crystal & space group & theory & result \\
\hline
delta-HAlO$_2$ & Pmn2$_1$ & r2SCAN+rVV10 & volume of the conventional unit cell 55.70 Å³; number of atoms in the cell 8 \\
Hf3TiC4 & Pmmm & PET-OMat-S (machine-learned potential) & conventional cell volume 95.94 Å³; number of atoms in the cell 8; volume per atom 11.99 Å³ \\
HfZrBr8 & P2 & PBE+D3(BJ) & unit cell volume (10 atoms) 321.9 Å³ \\
PbHgNa$_2$Li$_4$ & P4/mmm & BLYP & unit cell volume 171.0 Å³; number of atoms in the cell 8 \\